Calculated properties

RS-DDH run on bridgmanite (MgSiO3) [Pnma] finished: calculated lowest direct bandgap = 9.293 eV; vs observed: MgSiO3 (enstatite, Pbca): band gap 8.8 eV (300 K, normal-incidence specular reflectance)
r2SCAN+SOC run on TiTa2W8 [C2/m], (100) surface, 15.6 Å film finished: surface energy = 3.64 J/m^2
r2SCAN+rVV10 with HSE06 band edges run on BaMg2P2(10-11)/BaMg2As2(10-11) heterointerface finished: valence band offset (BaMg2P2 relative to BaMg2As2) = -0.481 eV, conduction band offset (BaMg2P2 relative to BaMg2As2) = -0.298 eV
r²SCAN run on La3YMn4Si4 [P4mm] finished: d ln M/d ln V = 0.48, bulk modulus −V(∂P/∂V) = 63.9 GPa
r²SCAN run on SrAuP [P-6m2] finished: lowest optical phonon frequency at Γ (imaginary shown as negative) = 47.34 cm⁻¹
r2SCAN + SOC run on cesium tin(IV) iodide double perovskite, conduction electrons (remark: The undoped crystal's own electrons and holes change the coefficient by 10 μV/K or more up to 10¹⁸ per cm³ at 300 K, up to 10¹⁹ at 600 K and up to 10¹⁹ at 900 K, and the second set's often at heavier doping and lower temperature too. Those values hang on the gap, and on giving electrons and holes the same relaxation time. r2SCAN usually makes a gap too narrow. HSE06 gives these bands a gap of 0.64 eV) finished: peak relaxation-time-normalized power factor at 300 K = 1.9 ×10¹⁰ W/(m K² s), peak relaxation-time-normalized power factor at 600 K = 5.3 ×10¹⁰ W/(m K² s), peak relaxation-time-normalized power factor at 900 K = 9.2 ×10¹⁰ W/(m K² s)
r2SCAN with HSE06 band edges run on Rb2Cd(SeO3)2 [R-3m], Cl on O's site, in the growth that favours it most finished: formation energy E_f of the defect with charge +1 for a Fermi level at the top of the valence band = -0.27 eV, formation energy E_f of the defect with charge 0 for a Fermi level at the top of the valence band = 2.20 eV, formation energy E_f of the defect with charge -1 for a Fermi level at the top of the valence band = 5.84 eV
r²SCAN run on ordered In0.25Ga0.75As0.5Sb0.5 [R3m], at the lattice parameters of InAl3As2Sb2 (remark: without LO-TO splitting) finished: highest optical phonon frequency at Γ = 252 cm⁻¹
r²SCAN run on Zr3GaN [Cmcm], +1% uniaxial strain along [001] finished: DOS near E_F (about ±0.2 eV) = 0.524 states/eV per atom, strain-induced change in total energy = 1.233 meV/atom, uniaxial stress σ (positive in tension) = 2.315 GPa
r²SCAN run on Dy6TlSi2 [P-62m] finished: G-modulus = 39 GPa, elastic modulus (E) = 98 GPa
r²SCAN run on Y16Mg3Pd4Al [R3m] finished: nearest-neighbour bond length d(Y–Pd) = 2.86 Å, d_NN(Mg–Mg) = 3.07 Å, nearest-neighbour bond length d(Mg–Al) = 3.11 Å, nearest-neighbour bond length d(Y–Al) = 3.24 Å, nearest-neighbour bond length d(Y–Mg) = 3.36 Å
r²SCAN run on Zr9Ni2P4 [P4/mbm] finished: interband ε_2 at 0.5 eV = 77, interband ε_2 at 0.75 eV = 46, interband ε_2 at 1 eV = 30, interband ε_2 at 1.25 eV = 24, interband ε_2 at 1.5 eV = 22, interband ε_2 at 2 eV = 19
r2SCAN+rVV10 run on Sr2GeSe4(010) with a tetragonal GeO2(100) overlayer finished: separation work = 0.584 J/m^2, d_min (film–substrate) = 2.37 Å, interface dipole = 1.92 eV
r²SCAN run on CuAu-ordered copper indium sulfide, +2% biaxial strain parallel to (100) (remark: doubtful) finished: lowest optical phonon frequency at Γ (imaginary shown as negative) = 66.67 cm⁻¹
r2SCAN+rVV10 run on BaAg2HfS4 [I222] finished: energy above the hull (EAH) = 72 meV/atom, atomization energy per atom = 4.76 eV/atom, volumetric mass density = 5.56 g cm⁻³, formation enthalpy with spin-orbit coupling = -1.318 eV/atom
r2SCAN+rVV10 run on MnSbSe4 [C2/m] finished: unsigned on-site spin magnetic moment (Mn, w/ SOC) = 3.17 Bohr magnetons
r2SCAN+rVV10 run on C13H17NO3 [P-1] finished: elastic stiffness constant C11 = 24.2 GPa, elastic stiffness constant C12 = 9.2 GPa, elastic stiffness constant C13 = 11.0 GPa, elastic stiffness constant C22 = 19.2 GPa, elastic stiffness constant C23 = 10.0 GPa, elastic stiffness constant C33 = 20.4 GPa
r²SCAN run on Ti3WCu2 [P4/mmm] finished: volume = 15.0 A^3/atom
GGA-PBEsol run on LaCuAs [P63/mmc] finished: volume = 20.7 A^3/atom
r2SCAN+rVV10 run on LaSeCl [Pnma], (001) surface, ending in Cl over La finished: calculated surface bandgap E_g = 1.65 eV
r²SCAN run on NaLi2AsO4 [Pmn21] finished: one-dimensional r.m.s. amplitude of vibration of sodium atoms at 298 K = 0.126 Å, one-dimensional r.m.s. amplitude of vibration of lithium atoms at 298 K = 0.110 Å, one-dimensional r.m.s. amplitude of vibration of arsenic atoms at 298 K = 0.078 Å, one-dimensional r.m.s. amplitude of vibration of oxygen atoms at 298 K = 0.100 Å
HSE run on pyrochlore Sc2Si2O7 [Fd-3m], Si vacancy finished: transition level (2+/0) above E_v = 1.15 eV, transition level (2+/0) below E_c = 4.52 eV, transition level (0/4-) above E_v = 2.17 eV, transition level (0/4-) below E_c = 3.51 eV
r²SCAN run on Ti2FeNiIr2In2 [P-4m2] finished: magnetization M = 0.00 μB/atom
r2SCAN + SOC run on BiCuMo2O8 [P1], electrons (remark: The undoped crystal's own electrons and holes change the coefficient by 10 μV/K or more up to 10¹⁸ per cm³ at 600 K and up to 10¹⁹ at 900 K, and the second set's often at heavier doping and lower temperature too. Those values hang on the gap, and on giving electrons and holes the same relaxation time. r2SCAN usually makes a gap too narrow. HSE06 gives these bands a gap of 1.65 eV) finished: thermopower at 300 K for a doping level of 1e+18 cm⁻³ = -647 uV/K, thermopower at 300 K for a doping level of 1e+19 cm⁻³ = -450 uV/K, thermopower at 300 K for a doping level of 1e+20 cm⁻³ = -264 uV/K, thermopower at 300 K for a doping level of 1e+21 cm⁻³ = -118 uV/K
r2SCAN+rVV10 with HSE06 band edges run on LiC(011)/cubic C(100) heterointerface finished: valence band offset (LiC relative to C) = -2.88 eV, conduction band offset (LiC relative to C) = -3.54 eV
r²SCAN run on Hf8C4N3 [C2/m] finished: colour parameter L* = 74, CIE a* = -2, CIELAB b* = 10, C* = 11
r²SCAN run on SrPdSn2 [Cmcm] finished: volume = 26.3 A^3/atom
r²SCAN run on ZrFe6Sn6 [P6/mmm] finished: B_0 = 114 GPa
PBE0 run on chalcopyrite lithium indium telluride, after r2SCAN+rVV10 structural relaxation finished: calculated E_g = 2.95 eV; vs observed: band gap 1.46 eV (chalcopyrite)
r2SCAN+rVV10 run on Rb3AsS3 [P213] finished: nearest-neighbour bond length d(As–S) = 2.27 Å, nearest-neighbour bond length d(Rb–S) = 3.24 Å
PET-OMAD-S (machine-learned potential) run on Ti2Ru [I4/mmm] finished: volume = 14.8 A^3/atom
r2SCAN+rVV10 shifted to the HSE06 gap run on C30H48O [P1] finished: E_onset (direct absorption, α = 1/μm) = 6.00 eV, calculated absorption edge offset above E_g = 0.94 eV, E_onset (direct absorption, α = 10/μm) = 6.06 eV, α_direct at λ = 589 nm = 0.00 per μm, ideal PCE at 0.5 μm absorber thickness (direct transitions only) = 0.0 %